First-principles data

crystal; space group; system; theory; remark; result
Pnma YScO3(001) with a Pm-3m ZrRu(110) overlayer; -; -; r2SCAN+rVV10; this method failed a lab check: work of separation; work of separation per unit area 2.59 J/m^2
hexagonal Fe1 Hf3 Te2 Zr3; #189; -; r2SCAN meta-GGA; -; "tellurium 5s occupation number per atom 1.6; Te 5s-band center vs. EF (occupied states) -13.34 eV; tellurium 5p occupation number per atom 4.2; Te 5p-band center vs. EF (occupied states) -5.27 eV"
2H-copper scandium oxide; -; -; r2SCAN meta-GGA; -; formation energy from the elements -2.59 eV per atom
monoclinic Ba1 La2 O7 Te1; #14; -; r2SCAN meta-GGA; -; energy separation between the two highest valence bands 0.00 eV
wurtz-kesterite copper zinc silicon sulfide; -; Cu_Zn; DD-RSH-CAM; -; "(0/1-) acceptor level above the valence band 1.29 eV; (0/1-) acceptor level below the conduction band 2.44 eV"
InSb3S6; Cmc21; -; r2SCAN+rVV10; -; "effective mass of holes in the a direction 2.2 mₑ; hole effective mass along the c axis 4.1 mₑ; effective hole mass parallel to b 4.7 mₑ"
tetragonal Ba1 Pt1 Ti1; #129; -; r2SCAN meta-GGA; -; "mean Bader effective charge QB of Ba 1.05 e; mean Bader effective charge QB of Ti 1.33 e; mean Bader effective charge QB of Pt -2.38 e"
tetragonal Al2 Cu4 Ti1 V1; #123; -; r2SCAN meta-GGA; -; "magnitude of e²qQ/h at the V site 1.44 MHz; highest nuclear quadrupole resonance frequency of vanadium 0.275 MHz; electric field gradient Vzz at Cu 1.24 ×10²¹ V/m²; Cu quadrupolar asymmetry parameter ηQ 0.45; magnitude of e²qQ/h at the Cu site 6.61 MHz; highest nuclear quadrupole resonance frequency of copper 3.41 MHz"